## PbSiC2 (#160)
r2SCAN+rVV10 results
unit cell volume (hexagonal axes, Z = 6): 354.8 Å³

## Pd3Se2 (#155)
optB86b-vdW results
unit cell volume (hexagonal axes, 15 atoms): 282.8 Å³

## BiTe (#225)
GGA-PBEsol results
unit cell volume: 261.0 Å³
number of formula units Z: 4
volume per atom: 32.63 Å³

## Ti3Mo2Cu (P4/mmm)
HISS results
unit cell volume: 92.09 Å³
number of atoms in the cell: 6
volume per atom: 15.35 Å³

## Ge2SSe (#123)
PET-OMat-S (machine-learned potential) results
unit cell volume (4 atoms): 86.06 Å³

## La3YPt8 (R3m)
r²SCAN results
unit cell volume (hexagonal axes): 706.3 Å³
number of formula units Z: 3

## BaTi(BO3)2 (R-3)
r2SCAN+rVV10 results
unit cell volume (hexagonal axes, 90 atoms): 1072 Å³

## Ti2Ir3Sn2 (R3m)
GGA-PBEsol results
unit cell volume (hexagonal axes, 21 atoms): 358.8 Å³

## NpBi (Fm-3m)
r²SCAN results
unit cell volume: 264.1 Å³
number of formula units Z: 4
volume per atom: 33.01 Å³

## W2TiTa2C5 (R3m)
SevenNet-l3i5 (machine-learned potential) results
unit cell volume (hexagonal axes, Z = 3): 323.5 Å³

## HfZr2TaN4 (#156)
PET-OMAD-S (machine-learned potential) results
unit cell volume: 180.4 Å³
number of atoms in the cell: 16

## Ca2EuPt3P3 (#189)
r2SCAN+rVV10 results
unit cell volume (9 atoms): 179.2 Å³

## GeSb2Se4 (R-3m)
rVV10 results
unit cell volume (hexagonal axes): 565.6 Å³
number of formula units Z: 3

## Co3Ru (#187)
r²SCAN results
unit cell volume (4 atoms): 46.28 Å³
volume per atom: 11.57 Å³

## Re5Os3Pd4 (#160)
r²SCAN results
unit cell volume (hexagonal axes): 523.8 Å³
number of formula units Z: 3

## SrCdCr2O8 (I-4m2)
LAK results
unit cell volume (24 atoms): 350.3 Å³